First-principles data

When hexagonal Hf-Zr-Bi compound HfZr6Bi2 [P-62m] is calculated with DFT-r2SCAN, the colour CIELAB (L*) is 78, the colour CIELAB (a*) is 2, the colour CIELAB (b*) is 8 and the colour CIELAB (C*) is 8.

We ran DFT-r2SCAN on Sr5Nb5O17 [Pnnm] and found that its colour CIELAB (L*) is 40, its colour CIELAB (a*) is -1, its colour CIELAB (b*) is -6 and its colour CIELAB (C*) is 6.